Simulation summary

1. Ti4As4TeSe3 (#5): PET-MAD-S 1.6 (machine-learned potential) cell volume V 451.4 Å³, number of formula units Z 2, volume per atom 18.81 Å³